We ran HSE06 on MnTiSe3 [P21/m, #11] and found that its calculated monolayer band gap is 1.16 eV.
When UTiCl6 [C2/m, #12] is calculated with HSE06, the calculated monolayer band gap is 1.09 eV.
We ran r2SCAN+rVV10 on Zr2SiAsTe2 [P-4m2, #115] and found that its calculated monolayer band gap is 0.00 eV.